Computed values

When amorphous Y2O3–SiO2–Al2O3 (32.8 mol% Y2O3, 50.7 mol% SiO2, 16.4 mol% Al2O3) is calculated with r2SCAN (remark: a learned potential made the glass), the calculated Eg including tail states is 4.458 eV.

We ran HSE06 on amorphous SiO2–La2O3 (85.1 mol% SiO2, 14.9 mol% La2O3) (remark: a learned potential made the glass) and found that its calculated Eg including tail states is 5.843 eV.

We ran HSE06 on amorphous Si0.79Y0.15Al0.06O1.15N0.49 (remark: a learned potential made the glass) and found that its calculated Eg including tail states is 4.640 eV.